DFT results

Compound  Symmetry  Theory  Conventional cell volume (Z = 4) [Å³]
monoclinic ZrO2  P21/c  DFT (PBE)  144.5